Simulation summary

According to r²SCAN+rVV10, ZrCuCsBr<sub>6</sub> (C2, #5) has an energy above hull of 71 meV/atom, a cohesive energy of 3.61 eV/atom and a density of 3.98 g/cm³.
According to r²SCAN+rVV10, O1-nickel(IV) oxide has a formation energy of -0.93 eV per atom.
According to HSE06, Ti<sub>2</sub>TaHfO<sub>8</sub> (C2/m, #12) (+3% (001) biaxial strain) has a largest spin moment on one atom of 0.464 μB.
At the r²SCAN level, Al<sub>10</sub>ZnO<sub>16</sub> (R3m, #160) (temperature: 300 K) shows a frequency below which heat is carried (50%) of 97 cm-1 and a frequency below which heat is carried (90%) of 226 cm-1.
According to r²SCAN, Mg<sub>3</sub>(BO<sub>3</sub>)<sub>2</sub> (trimagnesium diborate) (R-3c, #167) has an energy above hull of 172 meV/atom, a cohesive energy of 5.85 eV/atom and a density of 3.12 g/cm³. When Mg3(BO3)2 (kotoite, Pnnm) is measured, the density is 3.1 g/cm³.
According to r²SCAN, Al<sub>2</sub>Bi<sub>2</sub>BaO<sub>7</sub> (R32, #155) (-1.5% (0001) biaxial strain) (remark: without LO-TO splitting) has a highest zone-center phonon of 930 cm⁻¹.
According to r²SCAN, FeSc<sub>2</sub>C<sub>2</sub> (010) (C2/m, #12) (9.2 Å slab) has a density of states within about 0.2 eV of the Fermi level of 0.451 states/eV per atom, a spin polarisation near the Fermi level of 3.10 % and a largest spin moment on one atom of 1.956 μB.
At the r²SCAN level, AgVS2 (C2/m) shows an electron density of states mass of 4.8 m_e, an effective density of conduction states at 300 K of 2.6e+20 per cm³, a distance to the next conduction band of its spin of 0.04 eV, a hole mass of 1.4 m_e, a hole density of states mass of 1.7 m_e and an effective density of valence states at 300 K of 5.4e+19 per cm³.
At the r²SCAN level, RbHf7N8 (P-6m2) shows a share of the equilibrium shape on its main form of face of 67 % and an elongation of the equilibrium shape of 1.
According to r²SCAN, Rh<sub>5</sub>Zr<sub>4</sub>Y (P4/mmm, #123) has an interband ε2 (3 eV) of 12 and an interband ε2 (5 eV) of 12.
According to r²SCANh, α-calcium tetraborate has a calculated band gap of 7.32 eV.
At the r²SCAN level, GaAu<sub>3</sub>Eu (I4mm, #107) shows a density of states within about 0.2 eV of the Fermi level of 0.894 states/eV per atom, a spin polarisation near the Fermi level of 57.74 % and a largest spin moment on one atom of 6.492 μB.